Computed values

MgI2 (Pnnm) was studied in r2SCAN+rVV10, where its volume of the conventional unit cell equals 202.6 Å³, its number of atoms in the cell equals 6 and its volume per atom equals 33.76 Å³.